DFT (r2SCAN) predicts that T′-praseodymium cuprate in I4/mmm has a MFA critical temperature neglecting the 4f magnetic moments of 319 K, a Weiss temperature neglecting the 4f magnetic moments of -333 K, a magnon bandwidth of 485 meV and a spin-wave velocity vsw (maximum) of 120 km s⁻¹.